Calculated properties

NdAlGe [#109]
functional: PBE
volume of the conventional unit cell: 269.5 Å³
number of atoms in the cell: 12
volume per atom: 22.46 Å³

LiLa3Se4 [Pm-3m]
functional: r2SCAN+rVV10
unit-cell volume (Z = 1): 218.7 Å³

ordered InSe₀.₇₅S₀.₂₅ [#156]
functional: PBE+D3(BJ)
unit-cell volume (8 atoms): 228.0 Å³

GeSi₂N₄ [#11]
functional: PBEsol
volume of the unit cell (Z = 2): 156.8 Å³
volume per atom: 11.20 Å³

gallium tantalate (GaTaO₄) [#152]
functional: MACE-MPA-0 (machine-learned potential)
volume of the unit cell: 328.2 Å³
number of atoms in the cell: 18
volume per atom: 18.23 Å³

Y₂BiSe [#194]
functional: r2SCAN
unit cell volume (Z = 2): 222.4 Å³

titanium(IV) sulfide (TiS₂) [#186]
functional: r2SCAN+D4
unit cell volume: 119.1 Å³
number of formula units Z: 2

ZnBe₂Si₃N₆ [#6]
functional: r2SCAN
unit cell volume: 107.6 Å³
number of atoms in the cell: 12

Ti₇Si(CO₃)₁₆ [#2]
functional: r2SCANh
unit cell volume: 805.7 Å³
number of formula units Z: 1

ErS2 [P4/nmm]
functional: PET-OMat-S (machine-learned potential)
unit cell volume: 115.7 Å³
number of formula units Z: 2
volume per atom: 19.29 Å³

Ti₅Pd [#10]
functional: PET-OMAD-S (machine-learned potential)
unit cell volume: 95.74 Å³
number of atoms in the cell: 6
volume per atom: 15.96 Å³

W₂Pb₂S₅Se₃ [#156]
functional: r2SCAN+rVV10
volume of the unit cell: 267.8 Å³
number of formula units Z: 1

C₂₂H₃₀O₄S₂Si₂ [#2]
functional: r2SCAN+rVV10
volume of the unit cell (Z = 1): 588.6 Å³

Sc2Ta3N5 [P-6m2]
functional: r2SCAN
unit cell volume (10 atoms): 107.2 Å³

RbZn2BO3F2 [R32]
functional: PBE
remark: doubtful: it relaxed to a cell whose proportions differ from the given one's by over 8%
cell volume V (hexagonal axes): 482.3 Å³
number of atoms in the cell: 27

HfNbO₄ [#11]
functional: PBEsol
conventional cell volume (Z = 2): 130.6 Å³

Ag₆MgF₁₂ [#148]
functional: r2SCAN+rVV10
unit cell volume (hexagonal axes, Z = 3): 787.7 Å³
volume per atom: 13.82 Å³

TaV2O6 [Pc]
functional: r2SCAN+U
unit cell volume (Z = 2): 191.5 Å³
volume per atom: 10.64 Å³

Li2Si2O5 [Ccc2]
functional: r2SCAN
unit-cell volume: 405.7 Å³
number of atoms in the cell: 36

NbMoRhAl [#99]
functional: OFR2
cell volume V: 60.92 Å³
number of formula units Z: 1
volume per atom: 15.23 Å³

PdSn2O6 [P42/mnm]
functional: r2SCAN
unit cell volume (Z = 2): 209.2 Å³

MgAl₂GeO₆ [#146]
functional: r2SCAN
cell volume (hexagonal axes, 30 atoms): 270.3 Å³

CrTi3Te8 [C2/m]
functional: r2SCAN+rVV10
unit cell volume: 650.9 Å³
number of formula units Z: 2

GeSi₃O₈ [#10]
functional: BLYP
volume of the unit cell: 105.7 Å³
number of formula units Z: 1
volume per atom: 8.809 Å³